We ran DFT (r2SCAN) on trigonal BaNpMoO$_{6}$ in #149 and found that its energy above the ground-state hull is 189 meV per atom, its E$_{coh}$ is 6.11 eV per atom, its density is 6.22 g cm⁻³ and its formation energy with SOC is -2.885 eV per atom.
We ran r²SCAN+rVV10 on monoclinic Eu$_{2}$GaI in #11 and found that its gallium electric field gradient (V$_{zz}$) is -2.08 ×10²¹ V/m², its EFG asymmetry parameter η at the Ga site is 0.94, its Ga quadrupolar coupling magnitude is 8.61 MHz, its highest NQR transition frequency for Ga is 4.89 MHz, its iodine electric field gradient (V$_{zz}$) is 3.67 ×10²¹ V/m² and its EFG asymmetry parameter η at the I site is 0.27.
When rhombohedral KInCl$_{3}$ in #146 is calculated with r²SCAN+D3(BJ)-ATM, the CBM effective mass is 0.60 m0.
We ran hybrid DFT (HSE06) on hexagonal La$_{2}$PdCuGe$_{2}$ in #187 (at 6 gigapascals) (remark: without LO-TO splitting) and found that its ω$_{max}$(Γ) is 239 cm^-1.
When MnTiF6 in R-3 is calculated with BLYP (remark: doubtful: it includes the strain energy of another functional's geometry), the E$_{f}$ is -3.28 eV per atom.
When Y2InGe in P21/m is calculated with DFT (r2SCAN), the calculated band gap E$_{g}$ is 0.00 eV.
When SrTiAsO in P63mc is calculated with DFT (r2SCAN), the D(E$_{F}$) is 0.19 per eV per atom.
We ran DFT (r2SCAN) on BiNi9TeS8 in P4/mmm (remark: With all its spins parallel, the crystal lies 4.4 meV per spin above this order in r2SCAN, which is far less than in the model. So its spins don't follow the model, and none of these values can be relied on) and found that its critical temperature for antiferromagnetic order is 137 K, its mean-field ordering temperature is 185 K, its Curie–Weiss temperature is -158 K, its spin-wave bandwidth is 209 meV and its speed of the fastest magnons is 72 km/s.